First-principles data

r²SCAN with the coupling to phonons predicts that Ti3Si2 in #127 has a γ (r2SCAN, with SOC correction if any) of 11.18 mJ/(mol K²).